* orthorhombic La2Zn2In3 [Cmcm, No. 63]: r2SCAN meta-GGA elastic stiffness C44 32.8 GPa, elastic stiffness C55 51.4 GPa, elastic stiffness C66 43.2 GPa
* monoclinic Ba3TeO6 [P21/c, No. 14]: r2SCAN meta-GGA elastic stiffness C44 25.8 GPa, elastic stiffness C55 25.7 GPa, elastic stiffness C66 55.1 GPa, elastic stiffness C15 -6.3 GPa, elastic stiffness C25 11.7 GPa, elastic stiffness C35 -8.2 GPa
* monoclinic Mg2IrSn2 [C2/m, No. 12]: r2SCAN meta-GGA (remark: elastically unstable) elastic stiffness C11 120 GPa, elastic stiffness C12 50.2 GPa, elastic stiffness C13 46.2 GPa, elastic stiffness C22 68.6 GPa, elastic stiffness C23 55.3 GPa, elastic stiffness C33 69.6 GPa
* Sc6AsSe2S3 [C2/m]: r2SCAN meta-GGA elastic stiffness C44 76.1 GPa, elastic stiffness C55 74.4 GPa, elastic stiffness C66 56.7 GPa, elastic stiffness C15 -23.4 GPa, elastic stiffness C25 23.7 GPa, elastic stiffness C35 0.1 GPa
* cubic TaNb6Pt [Pm-3, No. 200]: r2SCAN meta-GGA elastic stiffness C11 316 GPa, elastic stiffness C12 140 GPa, elastic stiffness C44 64.9 GPa
* Ti6CSb [R-3]: r2SCAN meta-GGA elastic stiffness C11 240 GPa, elastic stiffness C12 68.9 GPa, elastic stiffness C13 84.8 GPa, elastic stiffness C33 240 GPa, elastic stiffness C44 73.7 GPa, elastic stiffness C14 4.1 GPa
* SrCo3O(PO4)3 [P21/m]: r²SCAN+U elastic stiffness C46 1.7 GPa
* triclinic Ti2O(PO4)2 [P-1, No. 2]: r2SCAN meta-GGA elastic stiffness C45 -5.1 GPa, elastic stiffness C46 -6.3 GPa, elastic stiffness C56 -3.3 GPa
* monoclinic PbO2 [C2/m, No. 12]: r2SCAN meta-GGA elastic stiffness C46 -3.0 GPa
* tetragonal AgGaGeSe4 [I-4, No. 82]: r²SCAN+rVV10 elastic stiffness C11 55.5 GPa, elastic stiffness C12 24.3 GPa, elastic stiffness C13 35.3 GPa, elastic stiffness C33 57.2 GPa, elastic stiffness C44 28.8 GPa, elastic stiffness C66 25.8 GPa
* hexagonal Y2PdAl3 [P63/mmc, No. 194]: r2SCAN meta-GGA elastic stiffness C11 178 GPa, elastic stiffness C12 53.2 GPa, elastic stiffness C13 53.4 GPa, elastic stiffness C33 180 GPa, elastic stiffness C44 58.7 GPa
* Cu4Au [I4/m]: r2SCAN meta-GGA elastic stiffness C16 -15.9 GPa
* tetragonal Ta4Nb3Rh [P4/mmm, No. 123]: r2SCAN meta-GGA elastic stiffness C11 279 GPa, elastic stiffness C12 181 GPa, elastic stiffness C13 158 GPa, elastic stiffness C33 290 GPa, elastic stiffness C44 52.4 GPa, elastic stiffness C66 57.3 GPa
* cubic RuRhZnSn [F-43m, No. 216]: r2SCAN meta-GGA elastic stiffness C11 305 GPa, elastic stiffness C12 148 GPa, elastic stiffness C44 105 GPa
* tetragonal Na5Y4Si4O16F [I-4, No. 82]: r2SCAN meta-GGA elastic stiffness C16 -6.9 GPa
* monoclinic Ti3Ni2Pd2Sb4 [Pm, No. 6]: r2SCAN meta-GGA elastic stiffness C11 138 GPa, elastic stiffness C12 87.2 GPa, elastic stiffness C13 84.2 GPa, elastic stiffness C22 162 GPa, elastic stiffness C23 103 GPa, elastic stiffness C33 214 GPa
* tetragonal PtCu2Zn [I-4m2, No. 119]: r2SCAN meta-GGA elastic stiffness C11 224 GPa, elastic stiffness C12 153 GPa, elastic stiffness C13 156 GPa, elastic stiffness C33 221 GPa, elastic stiffness C44 76.2 GPa, elastic stiffness C66 89.8 GPa
* tetragonal LiCaAl3N4 [I41/a, No. 88]: r2SCAN meta-GGA elastic stiffness C11 229 GPa, elastic stiffness C12 115 GPa, elastic stiffness C13 56.9 GPa, elastic stiffness C33 277 GPa, elastic stiffness C44 79.3 GPa, elastic stiffness C66 117 GPa
* orthorhombic SrYAuS3 [Cmcm, No. 63]: r2SCAN meta-GGA elastic stiffness C44 1.7 GPa, elastic stiffness C55 26.8 GPa, elastic stiffness C66 39.0 GPa
* monoclinic Ga3AsTeSe2 [Cm, No. 8]: r²SCAN+rVV10 and r²SCAN elastic stiffness C11 96.1 GPa, elastic stiffness C12 10.7 GPa, elastic stiffness C13 21.9 GPa, elastic stiffness C22 103 GPa, elastic stiffness C23 30.4 GPa, elastic stiffness C33 91.5 GPa
* Ga4SbAs3 [P-43m]: r²SCAN+rVV10 and r²SCAN elastic stiffness C11 110 GPa, elastic stiffness C12 48.7 GPa, elastic stiffness C44 55.0 GPa
* monoclinic Mg3FeAl8Si10O36 [C2, No. 5]: r²SCAN+U elastic stiffness C46 2.3 GPa
* orthorhombic Y4PTe3 [Cmmm, No. 65]: r²SCAN+rVV10 elastic stiffness C11 120 GPa, elastic stiffness C12 27.0 GPa, elastic stiffness C13 66.4 GPa, elastic stiffness C22 155 GPa, elastic stiffness C23 23.1 GPa, elastic stiffness C33 125 GPa
* monoclinic HfTiN [C2/m, No. 12]: r2SCAN meta-GGA elastic stiffness C46 -39.7 GPa